First-principles data

r²SCAN+rVV10 gives Rb2AgI3 (Pnma) an energy separation ΔE to the next valence band of 0.00 eV.
r²SCAN+rVV10 predicts that cubic Cs₃TeO₄F (P-43m) has an energy separation ΔE to the next valence band of 0.00 eV.
r²SCAN predicts that monoclinic Ca₂Te₃O₈ (C2/c) has an energy separation ΔE to the next valence band of 0.00 eV.
r²SCAN+rVV10 gives triclinic C₁₂H₁₄CuF₃O₂ (P-1) an energy separation ΔE to the next valence band of 0.01 eV.
r²SCAN+rVV10 gives triclinic C₂₆H₃₂N₄O₈Zn (P-1) an energy separation ΔE to the next valence band of 0.90 eV.
r²SCAN+rVV10 predicts that rhombohedral CaK₄Cl₆ (R-3c) has an energy separation ΔE to the next valence band of 0.00 eV.
r²SCAN predicts that triclinic Cs₂PdN₂O₄Cl₂ (P-1) has an energy separation ΔE to the next valence band of 0.00 eV.
r²SCAN+rVV10 predicts that orthorhombic CuLaBaTe₂S (Cmcm) has an energy separation ΔE to the next valence band of 0.00 eV.
r²SCAN+rVV10 predicts that monoclinic TaF₅ (tantalum pentafluoride) (C2/c) has an energy separation ΔE to the next valence band of 0.00 eV.
r²SCAN+rVV10 gives tetragonal Hg₂TlLiS₄ (I-42m) an energy separation ΔE to the next valence band of 0.00 eV.
r²SCAN gives tetragonal AgGeBO₄ (I-4) an energy separation ΔE to the next valence band of 0.62 eV.
r²SCAN+rVV10 predicts that Tl2HgBr2Cl2 (C2/m) has an energy separation ΔE to the next valence band of 0.24 eV.
r²SCAN gives monoclinic SnAu₃P₇ (P2₁/m) an energy separation ΔE to the next valence band of 0.11 eV.
r²SCAN predicts that orthorhombic WO₈P₂ (Pnma) has an energy separation ΔE to the next valence band of 0.00 eV.
r²SCAN+rVV10 predicts that trigonal Bi₂LaFr₃O₆ (P-3m1) has an energy separation ΔE to the next valence band of 0.14 eV.
r²SCAN+rVV10 gives cubic TlFrCl₃ (Fm-3m) an energy separation ΔE to the next valence band of 1.52 eV.
r²SCAN predicts that monoclinic Mg₂PSe (Cm) has an energy separation ΔE to the next valence band of 0.43 eV.
r²SCAN gives monoclinic Ga₂Ag₂GeO₆ (C2/m) an energy separation ΔE to the next valence band of 1.15 eV.
r²SCAN predicts that RbV3O8 (P21/m) has an energy separation ΔE to the next valence band of 0.00 eV.
r²SCAN predicts that Ca2P2Se6 (P21/c) has an energy separation ΔE to the next valence band of 0.00 eV.
r²SCAN+rVV10 gives monoclinic AgSbSe₂ (silver antimony selenide) (C2/c) an energy separation ΔE to the next valence band of 0.13 eV.
r²SCAN+rVV10 predicts that PbCl6F2 (P-1) has an energy separation ΔE to the next valence band of 0.22 eV.
r²SCAN+rVV10 gives orthorhombic Tl₄CsBr₅ (Immm) an energy separation ΔE to the next valence band of 0.22 eV.
r²SCAN gives triclinic ordered CaZr₀.₅Ti₀.₅SiO₅ (P-1) an energy separation ΔE to the next valence band of 0.06 eV.
r²SCAN gives tetragonal Tl₂GeBr₂F₂ (I4/mmm) an energy separation ΔE to the next valence band of 2.04 eV.
r²SCAN+rVV10 gives trigonal C₆H₁₅SSb (P31c) an energy separation ΔE to the next valence band of 0.00 eV.
r²SCAN+rVV10 predicts that rhombohedral Ag₃Na₃Sb₂ (R-3m) has an energy separation ΔE to the next valence band of 0.00 eV.
r²SCAN gives triclinic MoBa₂N₃ (P-1) an energy separation ΔE to the next valence band of 1.49 eV.
r²SCAN+rVV10 gives monoclinic AuCs₄I₂Cl (P2/m) an energy separation ΔE to the next valence band of 0.39 eV.
r²SCAN gives monoclinic AlAg₃S₃ (P2₁/c) an energy separation ΔE to the next valence band of 0.20 eV.
r²SCAN predicts that RbIrCdH6 (P312) has an energy separation ΔE to the next valence band of 0.00 eV.
r²SCAN+rVV10 gives CuGaI3Br (P1) an energy separation ΔE to the next valence band of 0.01 eV.